Pt2Sn3 (P63/mmc)
functional: DFT (r2SCAN)
E above hull: 0.0 meV atom⁻¹
E_coh: 4.74 eV per atom
N(EF): 0.30 per eV per atom
band value of the electronic specific heat coefficient: 3.55 mJ/(mol K²)
mass per unit volume: 11.48 g/cm^3
energy of formation including the spin-orbit interaction: -0.485 eV per atom